DFT results

r2SCAN gives Y<sub>2</sub>MoCo<sub>2</sub> (#71) a density of states within about 0.2 eV of the Fermi level of 0.807 states/eV per atom.
r2SCAN predicts that YScHf (#63) has a wavelength (dip in reflectance) of 700 nm and a reflectance (dip in reflectance) of 53 %.